Computed values

Formula, Space group, Method, Result
Al4NiNaAs2, R-3m, r2SCAN, unit-cell volume (hexagonal axes) 451.7 Å³; number of formula units Z 3
Sr3BaO3, Ima2, HSE06, unit-cell volume (28 atoms) 775.3 Å³; volume per atom 27.69 Å³
AuRh2Ge, P4/mmm, r²SCAN+rVV10, unit-cell volume 58.86 Å³; number of formula units Z 1
NiLiPd6Pt4, I4/mmm, MACE-MPA-0 (machine-learned potential), unit-cell volume 354.9 Å³; number of formula units Z 2